Simulation summary

According to B3PW91, zinc-blende SrO [F-43m] has a unit-cell volume of 176.1 Å³, a number of atoms in the cell of 8 and a volume per atom of 22.02 Å³.